Task: estimate the r2SCAN+D3(BJ)-ATM result for GaAl2As2Sb (#44).
Answer: unit cell volume (12 atoms) 294.4 Å³

Task: estimate the r2SCAN meta-GGA result for CsAgO (#139).
Answer: unit cell volume (24 atoms) 651.6 Å³

Q: What does r2SCAN meta-GGA give for ZnBe3O4 (#121)?
A: The volume of the conventional unit cell (16 atoms) is 126.7 Å³.

Task: estimate the PET-OMat-S (machine-learned potential) result for ScPdF6 (#2).
Answer: unit cell volume (8 atoms) 117.4 Å³

Task: estimate the r2SCAN meta-GGA result for EuCu2Ga3 (#191).
Answer: cell volume (6 atoms) 101.4 Å³

Q: What does DFT (PBEsol) give for IrMoO5 (#38)?
A: The volume of the unit cell (Z = 2) is 180.2 Å³.

Q: What does r2SCAN meta-GGA give for natrite (disodium carbonate)?
A: The cell volume is 267.2 Å³ and the number of atoms in the cell is 24.

Task: estimate the r2SCAN meta-GGA result for Pd6Au2Sb (#12).
Answer: unit cell volume 290.5 Å³ and number of formula units Z 2

Task: estimate the HSE06 hybrid DFT result for germanium ditelluride (#60).
Answer: cell volume 368.2 Å³, number of formula units Z 4 and volume per atom 30.69 Å³

Task: estimate the rVV10 result for ZrGaAl2 (#139).
Answer: unit-cell volume (Z = 2) 142.7 Å³ and volume per atom 17.84 Å³

Q: What does r2SCAN meta-GGA give for Ba2MgAsP (#36)?
A: The cell volume (Z = 4) is 632.8 Å³ and the volume per atom is 31.64 Å³.

Task: estimate the r2SCAN meta-GGA result for CuAsP (P21/c).
Answer: cell volume (Z = 4) 211.1 Å³

Q: What does DFT (PBEsol) give for Ti5Ni6Al (#71)?
A: The cell volume is 307.3 Å³, the number of atoms in the cell is 24 and the volume per atom is 12.80 Å³.

Q: What does SG4 give for InSn (#59)?
A: The conventional cell volume (4 atoms) is 102.5 Å³.

Q: What does r2SCAN meta-GGA give for MgAgCu2 (#123)?
A: The volume of the conventional unit cell is 57.86 Å³ and the number of atoms in the cell is 4.

Task: estimate the r2SCAN+D3(BJ) result for Sn2S3Se (#156).
Answer: volume of the conventional unit cell 142.1 Å³ and number of atoms in the cell 6